{"compound": "monoclinic uranium tantalum carbide U₃TaC₄", "space_group": "P2/c", "method": "r2SCAN meta-GGA", "E_above_hull [meV/atom]": 22, "cohesive energy per atom [eV per atom]": 7.26, "density ρ [g/cm^3]": 13.86, "ΔHf (incl. SOC) [eV per atom]": -0.472}
{"compound": "monoclinic calcium zinc molybdenum oxide Ca₂ZnMoO₆", "space_group": "P2₁/c", "method": "r2SCAN meta-GGA", "E_above_hull [meV/atom]": 33, "cohesive energy per atom [eV per atom]": 5.42, "density ρ [g/cm^3]": 4.84}
{"compound": "rock salt magnesium selenide", "measured": "density 4.2 g/cm³ (rock salt); MgSe (phase not stated): cohesive energy 662 kJ/mol, or 3.43 eV per atom (heats of formation)", "method": "r2SCAN meta-GGA", "E_above_hull [meV/atom]": 11, "cohesive energy per atom [eV per atom]": 3.58, "density ρ [g/cm^3]": 4.18}
{"compound": "monoclinic strontium tin iodide Sr₄SnI₄", "space_group": "C2/m", "method": "r²SCAN+rVV10", "E_above_hull [meV/atom]": 0.0, "cohesive energy per atom [eV per atom]": 3.45, "density ρ [g/cm^3]": 4.27, "ΔHf (incl. SOC) [eV per atom]": -1.547}
{"compound": "népouite (nickel silicate hydroxide)", "space_group": "P31m", "method": "r²SCAN+U+rVV10", "E_above_hull [meV/atom]": 0.0, "density ρ [g/cm^3]": 3.63}
{"compound": "Ba3CdSi2O8", "space_group": "P-3m1", "method": "r2SCAN meta-GGA", "E_above_hull [meV/atom]": 7, "cohesive energy per atom [eV per atom]": 5.77, "density ρ [g/cm^3]": 5.59}
{"compound": "Na6CuCl8", "space_group": "I4/mmm", "method": "r2SCAN meta-GGA", "E_above_hull [meV/atom]": 21, "cohesive energy per atom [eV per atom]": 3.19, "density ρ [g/cm^3]": 2.35}
{"compound": "monoclinic C₂₀H₃₂O₆", "space_group": "C2", "method": "r²SCAN+rVV10", "E_above_hull [meV/atom]": 169, "cohesive energy per atom [eV per atom]": 4.51, "density ρ [g/cm^3]": 1.26}
{"compound": "Sr3LaMnCrO8", "space_group": "Amm2", "method": "r²SCAN+U", "E_above_hull [meV/atom]": 0.0, "density ρ [g/cm^3]": 5.79}
{"compound": "monoclinic silver chromium thiophosphate", "space_group": "P2/c", "method": "r²SCAN+rVV10", "E_above_hull [meV/atom]": 0.0, "cohesive energy per atom [eV per atom]": 3.75, "density ρ [g/cm^3]": 3.39}
{"compound": "rhombohedral AmB₂HfO₆", "space_group": "R-3c", "method": "r2SCAN meta-GGA", "E_above_hull [meV/atom]": 18, "cohesive energy per atom [eV per atom]": 6.89, "density ρ [g/cm^3]": 7.35, "ΔHf (incl. SOC) [eV per atom]": -3.060}
{"compound": "orthorhombic silicon arsenide", "space_group": "Cmc2₁", "measured": "SiAs (C2/m): density 3.76 g/cm³", "method": "r²SCAN+rVV10", "E_above_hull [meV/atom]": 0.0, "cohesive energy per atom [eV per atom]": 4.05, "density ρ [g/cm^3]": 3.72}
{"compound": "chiolite-type F₁₄Fe₃Na₅", "space_group": "P4/mnc", "measured": "F14Fe3Na5 (high-temperature phase): density 3260 kg/m³", "method": "r²SCAN+U", "E_above_hull [meV/atom]": 14, "density ρ [g/cm^3]": 3.30}
{"compound": "triclinic C₆H₁₂Cl₂HgN₄O₃", "space_group": "P-1", "method": "r²SCAN+rVV10", "E_above_hull [meV/atom]": 158, "cohesive energy per atom [eV per atom]": 4.23, "density ρ [g/cm^3]": 2.65, "ΔHf (incl. SOC) [eV per atom]": -0.468}
{"compound": "K5OBrCl2", "space_group": "Immm", "method": "r²SCAN+rVV10", "E_above_hull [meV/atom]": 21, "cohesive energy per atom [eV per atom]": 3.13, "density ρ [g/cm^3]": 2.24}
{"compound": "Rb3PuCl6", "space_group": "P21/c", "method": "r²SCAN+U", "E_above_hull [meV/atom]": 18, "density ρ [g/cm^3]": 3.35}
{"compound": "monoclinic lithium copper cadmium fluoride Li₂CuCdF₆", "space_group": "C2/c", "method": "r²SCAN+U", "E_above_hull [meV/atom]": 66, "density ρ [g/cm^3]": 4.20}
{"compound": "orthorhombic Al₅P₃S₃", "space_group": "Pmm2", "method": "r2SCAN meta-GGA", "E_above_hull [meV/atom]": 11, "cohesive energy per atom [eV per atom]": 4.32, "density ρ [g/cm^3]": 2.29}
{"compound": "triclinic bismuth nickelate", "method": "r²SCAN+U", "E_above_hull [meV/atom]": 26, "density ρ [g/cm^3]": 8.87, "ΔHf (incl. SOC) [eV per atom]": -1.094}
{"compound": "monoclinic potassium lead molybdenum fluoride KPb₂MoF₈", "space_group": "P2/m", "method": "r²SCAN+U", "E_above_hull [meV/atom]": 32, "density ρ [g/cm^3]": 5.94, "ΔHf (incl. SOC) [eV per atom]": -2.650}
{"compound": "TlI-type AgCl", "space_group": "Cmcm", "measured": "AgCl (Fm-3m): cohesive energy 127 kcal/mol, or 2.75 eV per atom (six-coordinate structure); AgCl (cerargyrite, NaCl type, Fm-3m): density 5.5 g/cm³", "method": "r2SCAN meta-GGA", "E_above_hull [meV/atom]": 30, "cohesive energy per atom [eV per atom]": 2.70, "density ρ [g/cm^3]": 5.83}
{"compound": "monoclinic rubidium nickel neptunium oxide Rb₂NiNp₃O₁₂", "space_group": "C2/m", "method": "r²SCAN+U", "E_above_hull [meV/atom]": 61, "density ρ [g/cm^3]": 6.11}
{"compound": "monoclinic C₇H₁₂N₄O₅", "space_group": "P2₁", "method": "r²SCAN+rVV10", "E_above_hull [meV/atom]": 299, "cohesive energy per atom [eV per atom]": 4.48, "density ρ [g/cm^3]": 1.67}
{"compound": "tetragonal sodium bismuth copper fluoride NaBiCu₂F₈", "space_group": "I422", "method": "r2SCAN meta-GGA", "E_above_hull [meV/atom]": 0.0, "cohesive energy per atom [eV per atom]": 3.82, "density ρ [g/cm^3]": 5.52, "ΔHf (incl. SOC) [eV per atom]": -2.257}